r²SCAN predicts that GeSiAs₂ [Cm] has a conventional cell volume of 3285 Å³ and a number of formula units Z of 18.
r²SCAN predicts that Sc2Al [P63/mmc] has a conventional cell volume of 127.7 Å³ and a number of formula units Z of 2.
HSE gives Ti₃ZrBi₂P₂ [P3m1] a conventional cell volume of 153.5 Å³ and a number of atoms in the cell of 8.
r²SCAN predicts that RaIn₄Se₇ [Pmn2₁] has a conventional cell volume (Z = 2) of 744.2 Å³.
GGA-PBEsol gives rhodium aluminide [R3̄m] a conventional cell volume (hexagonal axes, Z = 3) of 78.80 Å³.
r2SCANh predicts that Li₂ZnTiO₄ [Pmn2₁] has a conventional cell volume (16 atoms) of 175.7 Å³.
r²SCAN gives Li5Cu [Amm2] a conventional cell volume of 201.2 Å³ and a number of formula units Z of 2.
PET-OMat-S (machine-learned potential) predicts that NaCu₂ [P6/mmm] has a conventional cell volume (Z = 1) of 54.83 Å³.
r²SCAN predicts that Ca₂GaSi₃ [P3m1] has a conventional cell volume of 126.1 Å³ and a number of formula units Z of 1.
TPSS gives diniobium carbide [P3̄m1] a conventional cell volume (Z = 1) of 42.72 Å³ and a volume per atom of 14.24 Å³.
PET-OMat-S (machine-learned potential) predicts that Hg₄CdSe₂Te₃ [Imm2] has a conventional cell volume (20 atoms) of 685.2 Å³ and a volume per atom of 34.26 Å³.
CHGNet 0.3.0 (machine-learned potential) predicts that SnPb₃S₄ [Cmmm] has a conventional cell volume (16 atoms) of 425.9 Å³.
r2SCAN+D4 gives gold(I) iodide [Cmcm] a conventional cell volume (Z = 4) of 276.9 Å³ and a volume per atom of 34.61 Å³.
GGA-PBE gives D03 Fe₃Ga [Fm3̄m] a conventional cell volume of 190.9 Å³, a number of atoms in the cell of 16 and a volume per atom of 11.93 Å³.
r²SCAN gives alpha-magnesium bismuthide a conventional cell volume (Z = 1) of 138.8 Å³.
r²SCAN predicts that CsAgO₂ [Cmcm] has a conventional cell volume of 386.7 Å³, a number of formula units Z of 4 and a volume per atom of 24.17 Å³.
DFT-LDA gives CaZnO₂ [Pnma] a conventional cell volume (16 atoms) of 180.4 Å³.
r²SCAN gives CaSn(BO₃)₂ [R3̄] a conventional cell volume (hexagonal axes) of 330.3 Å³ and a number of formula units Z of 3.
r²SCAN predicts that Ni₅Be₄P [C2/m] has a conventional cell volume (40 atoms) of 363.6 Å³.
r2SCAN+D4 predicts that GaAlBi₂ [I4̄2d] has a conventional cell volume of 508.6 Å³ and a number of formula units Z of 4.
vdW-DF-cx predicts that TmPt2 [Fd-3m] has a conventional cell volume of 431.5 Å³ and a number of formula units Z of 8.
GGA-PBE gives SrCaTiFeO₆ [F4̄3m] a conventional cell volume (40 atoms) of 450.7 Å³.
SevenNet-l3i5 (machine-learned potential) predicts that NbRh [Pmma] has a conventional cell volume (Z = 2) of 64.66 Å³.
MACE-MPA-0 (machine-learned potential) predicts that MgAg [Pm3̄m] has a conventional cell volume (Z = 1) of 36.99 Å³.